1. NiSnSbO6 [C2/c]: r²SCAN+U E_above_hull 207 meV per atom, crystal density 6.34 g/cm^3, ΔEf with SOC -1.390 eV/atom
2. ordered CdTe0.875Se0.125 [F-43m, no. 216]: strained cells' levels (r²SCAN, without spin-orbit coupling) hole deformation potential 2.0 eV
3. CsRb2BP2 [C2/c, no. 15]: r²SCAN+rVV10 heat of formation -0.56 eV/atom
4. LaAu3Sc4O12 [Im-3, no. 204], n-type conduction: r²SCAN+SOC S at carrier concentration 1e+18 cm⁻³ and T = 300 K -638 μV K⁻¹, S at carrier concentration 1e+19 cm⁻³ and T = 300 K -440 μV K⁻¹, S at carrier concentration 1e+20 cm⁻³ and T = 300 K -249 μV K⁻¹, S at carrier concentration 1e+21 cm⁻³ and T = 300 K -92 μV K⁻¹
5. PbxSc1−xS (x = 0.733) [Fm-3m, no. 225], chemically disordered alloy: r²SCAN+rVV10 (remark: The cell didn't keep the structure that is given, since its atoms moved up to 1.2 Å from their sites and it was strained by 10%, so its values are those of a distorted form) energy of mixing 32.7 meV per atom, interaction parameter Ω 0.334 eV per shared site, crystal density 6.47 g/cm^3, departure of the cell volume from Vegard's law (positive if larger) 8.0 %
6. Zr3N4 [Fd-3m, no. 227]: r²SCAN E_above_hull 43 meV per atom, cohesive energy (E_coh) 6.94 eV/atom, crystal density 5.74 g/cm^3; vs experiment: Zr3N4 (cubic (c-Zr3N4), I-43d): density 7.15 g/cm³
7. BaAcMnN4 [P21/m, no. 11]: r²SCAN E_above_hull 51 meV per atom, cohesive energy (E_coh) 4.88 eV/atom, crystal density 6.38 g/cm^3, ΔEf with SOC -0.889 eV/atom
8. ScAgAu2 [Pmmn, no. 59]: r²SCAN product of resistivity and electron mean free path along the least favourable axis 17.2 ×10⁻¹⁶ Ω m²
9. Fm-3m Cu(100) on P-421m BaS3(100), fit 3: r²SCAN+rVV10 (remark: this method failed a lab check: work of separation) separation work 1.90 J/m2
10. La2NiRhZn4 [Amm2, no. 38]: r²SCAN incompressibility 80 GPa
11. Ba2MgPd2Al [Ibam, no. 72]: r²SCAN+rVV10 average Bader charge of Ba 1.02 e, average Bader charge of Mg 1.44 e, average Bader charge of Pd -2.42 e, average Bader charge of Al 1.37 e
12. NiNb2O6 [Pbcn]: rev-vdW-DF2 heat of formation -2.38 eV/atom
13. orthorhombic SrSnO3 [Pnma], electrons: r²SCAN+SOC S at carrier concentration 1e+18 cm⁻³ and T = 300 K -363 μV K⁻¹, S at carrier concentration 1e+19 cm⁻³ and T = 300 K -177 μV K⁻¹, S at carrier concentration 1e+20 cm⁻³ and T = 300 K -51 μV K⁻¹
14. Y2Cu2Te [P-6m2], Ni substituting for Cu (site 2 of 2), 1 in 12: r²SCAN substitution energy E_sub -0.25 eV
15. HgPtCl6 [C2/c, no. 15]: r²SCAN+rVV10 heat of formation -0.72 eV/atom
16. CaSc2Ga6 [Immm, no. 71]: r²SCAN real part of the dielectric constant at a wavelength of 633 nm 16, imaginary permittivity ε″ at 633 nm 28
17. erniggliite (Tl2SnAs2S6): r²SCAN+rVV10 and r²SCAN effective LO phonon energy ħω_LO 20 meV
18. Li2PbGeBr6 [R3, no. 146]: r²SCAN shifted to the HSE06 gap+SOC static refractive index n(0) 2.17, high-frequency relative permittivity 4.69, index of refraction n for 589 nm light 2.29, Δn(λ → ∞) 0.022, birefringence (λ = 589 nm) 0.029, Vd 11
19. CsTl2AcCl6 [R3]: r²SCAN+rVV10 energy separation ΔE to the next valence band 0.41 eV
20. RuRh2Pt(100) [I4/mmm, no. 139], 5.7 Å thick film: PBEsol average DOS within approximately ±0.2 eV of the Fermi level 1.358 states/eV per atom
21. Mg4Pt3AuGa2 [C2, no. 5]: r²SCAN+SOC average DOS within approximately ±0.4 eV of the Fermi level 0.300 states/eV per atom
22. TiW [P21/m, no. 11]: r²SCAN calculated band gap including spin-orbit coupling 0.00 eV
23. Cs4H4TeS3 [Cm, no. 8]: HSE06 crystal density 3.441 g/cm^3, avg. NN distance rNN 2.058 Å, lattice constant a 15.40 Å, lattice constant b 5.622 Å, c lattice constant 10.39 Å, cell angle beta (conventional cell) 125.4 °
24. LaY2Sn7 [Cmmm, no. 65]: r²SCAN bandwidth of hyperbolic dispersion 0.00 eV, mean imaginary dielectric constant ε₂ due to interband transitions at wavelengths of 800 to 2500 nm 55